Simulation summary

- Mn7F16 [C2/m]: r2SCAN+U (remark: with a line 99% as strong at 369 cm⁻¹) position of the strongest infrared absorption line 413 cm^-1